Calculated properties

| formula | space group | system | method | remark | result |
|---|---|---|---|---|---|
| Br6 Ce1 Li2 Tl1 | R3 | - | r²SCAN+U | - | cell volume per atom 31 Å^3/atom |
| vacancy-ordered double perovskite Cs$_2$TeBr$_6$ | Fm$\bar{3}$m | neutral missing Te atom, 36 atoms per supercell, pure elements as reference | hybrid DFT (HSE06) | doubtful: it includes the strain energy of another functional's geometry | energy of formation 3.8 eV |
| Bi1 O7 Y3 | P$\bar{1}$ | Bi self-interstitial | hybrid DFT (HSE06) | - | ε(+3/+1) − E$_v$ 1.40 eV; E$_c$ − ε(+3/+1) 1.65 eV |
| Rb6PuO6 | R-3 | - | DFT (r2SCAN) | - | magnetisation μ$_{0M}$ 0.083 T |
| Hf1 Mg1 Ta1 | Cmme | - | DFT (r2SCAN) | - | reflectivity for light of wavelength 450 nm 56 %; reflectivity for light of wavelength 550 nm 61 %; reflectivity for light of wavelength 633 nm 62 %; reflectivity for light of wavelength 650 nm 62 % |
| GaAl2As2Sb | Cm | - | AFQMC | - | crystal binding energy relative to isolated atoms 3.584 eV per atom |
| As1 Cl1 S5 | P1 | - | hybrid DFT (HSE06) | - | calculated E$_g$ 3.0 eV |
| palmierite-type Sr$_3$V$_2$O$_8$ | - | - | DFT (r2SCAN) | - | hole effective mass in the ab plane 2.9 m₀; m$_h$* (∥ c) 3.0 m₀ |